Computed values

Calculations on Cu3S2 in R32 with HSE03 (remark: doubtful: the average over energy may be far from the value at the Fermi level itself, and can even change the other way) yield a density of states within about 0.2 eV of the Fermi level of 0.857 states/eV per atom.